Calculated properties

Task: estimate the r2SCAN + spin-orbit coupling result for electrons as charge carriers in triclinic BaSbSe2F (P-1).
Answer: Seebeck coefficient at 600 K and a carrier concentration of 1e+18 cm⁻³ -567 μV/K, Seebeck coefficient at 600 K and a carrier concentration of 1e+19 cm⁻³ -370 μV/K, Seebeck coefficient at 600 K and a carrier concentration of 1e+20 cm⁻³ -186 μV/K and Seebeck coefficient at 600 K and a carrier concentration of 1e+21 cm⁻³ -83 μV/K

Task: estimate the r2SCAN + spin-orbit coupling result for p-type transport in monoclinic Ga3AsS3 (Cm).
Answer: Seebeck coefficient at 600 K and a carrier concentration of 1e+18 cm⁻³ 636 μV/K, Seebeck coefficient at 600 K and a carrier concentration of 1e+19 cm⁻³ 438 μV/K, Seebeck coefficient at 600 K and a carrier concentration of 1e+20 cm⁻³ 242 μV/K and Seebeck coefficient at 600 K and a carrier concentration of 1e+21 cm⁻³ 64 μV/K

Task: estimate the HSE06 + spin-orbit coupling result for electrons in rhombohedral Sb2Se3 (R-3m).
Answer: Seebeck coefficient at 600 K and a carrier concentration of 1e+18 cm⁻³ -173 μV/K, Seebeck coefficient at 600 K and a carrier concentration of 1e+19 cm⁻³ -176 μV/K and Seebeck coefficient at 600 K and a carrier concentration of 1e+20 cm⁻³ -88 μV/K

Q: What does r2SCAN + spin-orbit coupling give for electrons as charge carriers in 413 MAX phase AlTi4N3 (remark: The undoped crystal's own electrons and holes change the coefficient by 10 μV/K or more up to 10²¹ per cm³ at 300 K, up to 10²¹ at 600 K and up to 10²¹ at 900 K, and the second set's often at heavier doping and lower temperature too. Those values hang on the overlap, and on giving electrons and holes the same relaxation time. r2SCAN can close a real gap. HSE06 gives these bands no gap)?
A: The Seebeck coefficient at 600 K and a carrier concentration of 1e+18 cm⁻³ is -30 μV/K, the Seebeck coefficient at 600 K and a carrier concentration of 1e+19 cm⁻³ is -30 μV/K, the Seebeck coefficient at 600 K and a carrier concentration of 1e+20 cm⁻³ is -34 μV/K and the Seebeck coefficient at 600 K and a carrier concentration of 1e+21 cm⁻³ is -56 μV/K.

Q: What does r2SCAN + spin-orbit coupling give for p-type transport in η-TiNi3 (P6_3/mmc) (remark: The undoped crystal's own electrons and holes change the coefficient by 10 μV/K or more up to 10²¹ per cm³ at 300 K, up to 10²¹ at 600 K and up to 10²¹ at 900 K, and the second set's often at heavier doping and lower temperature too. Those values, of which some even have their sign reversed, hang on the overlap, and on giving electrons and holes the same relaxation time)?
A: The Seebeck coefficient at 600 K and a carrier concentration of 1e+18 cm⁻³ is 2 μV/K, the Seebeck coefficient at 600 K and a carrier concentration of 1e+19 cm⁻³ is 2 μV/K, the Seebeck coefficient at 600 K and a carrier concentration of 1e+20 cm⁻³ is 3 μV/K and the Seebeck coefficient at 600 K and a carrier concentration of 1e+21 cm⁻³ is 11 μV/K.

Task: estimate the r2SCAN + spin-orbit coupling result for electrons in Cd4ZnO5 (R3m) (remark: The undoped crystal's own electrons and holes change the coefficient by 10 μV/K or more up to 10¹⁸ per cm³ at 300 K, up to 10¹⁹ at 600 K and up to 10¹⁹ at 900 K, and the second set's often at heavier doping and lower temperature too. Those values hang on the gap, and on giving electrons and holes the same relaxation time. r2SCAN usually makes a gap too narrow).
Answer: Seebeck coefficient at 600 K and a carrier concentration of 1e+18 cm⁻³ -122 μV/K, Seebeck coefficient at 600 K and a carrier concentration of 1e+19 cm⁻³ -110 μV/K and Seebeck coefficient at 600 K and a carrier concentration of 1e+20 cm⁻³ -51 μV/K

Q: What does HSE06 + spin-orbit coupling give for p-type transport in chalcopyrite CdGeAs2?
A: The Seebeck coefficient at 600 K and a carrier concentration of 1e+18 cm⁻³ is 481 μV/K, the Seebeck coefficient at 600 K and a carrier concentration of 1e+19 cm⁻³ is 299 μV/K, the Seebeck coefficient at 600 K and a carrier concentration of 1e+20 cm⁻³ is 158 μV/K and the Seebeck coefficient at 600 K and a carrier concentration of 1e+21 cm⁻³ is 70 μV/K.

Task: estimate the HSE06 + spin-orbit coupling result for holes in vaterite-type YBO3 (C2/c).
Answer: Seebeck coefficient at 600 K and a carrier concentration of 1e+18 cm⁻³ 795 μV/K, Seebeck coefficient at 600 K and a carrier concentration of 1e+19 cm⁻³ 596 μV/K, Seebeck coefficient at 600 K and a carrier concentration of 1e+20 cm⁻³ 398 μV/K and Seebeck coefficient at 600 K and a carrier concentration of 1e+21 cm⁻³ 200 μV/K